Task: estimate the r²SCAN+rVV10 result for SnSO4 [P-1].
Answer: energy above hull 63 meV/atom, cohesive energy 4.50 eV/atom, density 4.16 g/cm³ and formation energy with spin-orbit coupling -1.501 eV/atom
In experiments on SnSO4 (Pnma), the density is 4.15 g/cm³ and the formation enthalpy is -887 kJ/mol.

Q: What does r²SCAN give for marcasite-type osmium diphosphide?
A: The energy above hull is 0.0 meV/atom, the cohesive energy is 5.57 eV/atom, the density is 9.44 g/cm³ and the formation energy with spin-orbit coupling is -0.591 eV/atom.
Experimentally, it has a density of 9.531 g/cm³ (300 K) and a formation enthalpy of -33 kcal/mol (298 K).

Q: What does r²SCAN+rVV10 give for Nb2PRbSe10 [Pc]?
A: The energy above hull is 2 meV/atom, the cohesive energy is 3.90 eV/atom and the density is 4.83 g/cm³.

Task: estimate the r²SCAN+rVV10 result for Br8Nb4S9 [I4mm].
Answer: energy above hull 42 meV/atom, cohesive energy 4.09 eV/atom and density 3.80 g/cm³

Q: What does r²SCAN+U+rVV10 give for Na2CeCuCl8 [P-1]?
A: The energy above hull is 54 meV/atom and the density is 2.93 g/cm³.

Task: estimate the r²SCAN+U result for CuP4O11 [P-1].
Answer: energy above hull 0.0 meV/atom and density 3.05 g/cm³

Q: What does r²SCAN+U+rVV10 give for KNiAsCl6 [P312]?
A: The energy above hull is 57 meV/atom and the density is 2.69 g/cm³.

Q: What does r²SCAN+rVV10 give for Au2CsKSe2 [Amm2]?
A: The energy above hull is 19 meV/atom, the cohesive energy is 3.27 eV/atom, the density is 6.21 g/cm³ and the formation energy with spin-orbit coupling is -0.796 eV/atom.